Calculated properties

According to DFT-r2SCAN, LaY2C6 (space group C2/m) has a unit cell volume (18 atoms) of 268.9 Å³ and a volume per atom of 14.94 Å³.

At the DFT-PBEsol level, CoNi3Pt (space group R3m) shows a unit cell volume (hexagonal axes, Z = 3) of 174.7 Å³.

At the SevenNet-l3i5 (machine-learned potential) level, O9SnSr3Ti2 (space group P4/mmm) shows a cell volume (Z = 1) of 192.1 Å³.

According to r²SCAN+U, Na2W2O7 (space group I-4m2) has a cell volume V of 297.7 Å³ and a number of formula units Z of 2.

At the rev-vdW-DF2 level, Br2Pb (space group Cmce) (remark: doubtful: a label or description may not fit the structure that was computed) shows a volume of the unit cell (12 atoms) of 437.9 Å³.

At the HSE06+D3 level, Sr(NO3)2 (space group Pa-3) shows a unit cell volume (Z = 4) of 464.4 Å³.

According to DFT-r2SCAN, K2RuO2F4 (space group C2/m) has a volume of the conventional unit cell (Z = 2) of 262.4 Å³.

At the DFT-r2SCAN level, Cl5FGaTl (space group P1) shows a volume of the unit cell of 179.2 Å³ and a number of atoms in the cell of 8.

At the DFT-PBEsol level, CCsNS (space group Pnma) shows a conventional cell volume (16 atoms) of 409.8 Å³.

According to DFT-r2SCAN, C3Hf4 (space group C2/m) has a volume of the conventional unit cell (14 atoms) of 199.6 Å³.

At the r²SCAN+rVV10 level, CsLiTe2Zn (space group I-4m2) shows a cell volume V of 307.3 Å³ and a number of formula units Z of 2.

According to LAK, HgTe2Zn (space group R3m) has a cell volume (hexagonal axes) of 406.9 Å³ and a number of formula units Z of 3.

According to DFT (LDA), half-Heusler AsLiZn has a unit cell volume (Z = 4) of 195.8 Å³.

At the SevenNet-l3i5 (machine-learned potential) level, C3HfNbTa (space group I4mm) shows a volume of the unit cell of 141.1 Å³, a number of formula units Z of 2 and a volume per atom of 11.76 Å³.

At the r²SCAN+rVV10 level, Pb2SSe2Sn2Te (space group Amm2) shows a unit-cell volume of 448.5 Å³ and a number of formula units Z of 2.

According to PBE+U, GdTl9Te6 (space group I4/m) has a volume of the unit cell of 1102 Å³ and a number of atoms in the cell of 32.

At the DFT-HSE06 level, Al2LiPt (space group Fm-3m) shows a cell volume of 220.6 Å³ and a number of atoms in the cell of 16.

At the r²SCAN+rVV10 level, BaCaHgAs2 (space group C2/m) shows a conventional cell volume (Z = 4) of 649.4 Å³.

According to r²SCAN+rVV10, Br3CsSn (space group P4/mbm) has a volume of the conventional unit cell (10 atoms) of 380.1 Å³ and a volume per atom of 38.01 Å³.

According to MACE-MPA-0 (machine-learned potential), InLu3Mg2 (space group P-3m1) has a unit cell volume of 153.1 Å³, a number of formula units Z of 1 and a volume per atom of 25.52 Å³.

At the DFT-r2SCAN level, AlGeZr2 (space group Amm2) shows a conventional cell volume of 153.7 Å³ and a number of atoms in the cell of 8.

At the DFT-r2SCAN level, MnAs2 (space group C2/m) shows a conventional cell volume (12 atoms) of 203.6 Å³.

At the DFT-r2SCAN level, AgLaNiSn2 (space group P4/nmm) shows a cell volume (Z = 2) of 221.2 Å³ and a volume per atom of 22.12 Å³.

According to DFT-PBE, AlIn2N4Y (space group Cmmm) has a conventional cell volume (16 atoms) of 196.7 Å³.

According to PET-OMat-S (machine-learned potential), Ni5CdAs (space group P4/mmm) has a unit cell volume (Z = 1) of 91.93 Å³ and a volume per atom of 13.13 Å³.

At the optB86b-vdW level, CrFeNiZn (space group P4mm) shows a unit-cell volume of 49.58 Å³, a number of formula units Z of 1 and a volume per atom of 12.39 Å³.

According to DFT-HSE06, AgAlRhTi (space group I-4m2) has a conventional cell volume (8 atoms) of 121.5 Å³.

According to DFT-PBEsol, C5Ta3Ti2 (space group C2/m) has a cell volume V (20 atoms) of 211.0 Å³.

According to HSE06+D3, Hg4O28S5Se3 (space group P1) has a unit cell volume of 610.4 Å³ and a number of atoms in the cell of 40.

According to rev-vdW-DF2, AgAlIrMg (space group F-43m) has a unit cell volume (16 atoms) of 244.6 Å³ and a volume per atom of 15.29 Å³.

At the DFT-PBEsol level, Ag2CuIS3Te (space group Cm) shows a unit cell volume of 377.0 Å³ and a number of formula units Z of 2.

According to DFT-r2SCAN, Ho2Cu2Zn (space group P4/mbm) has a unit-cell volume (Z = 2) of 193.6 Å³.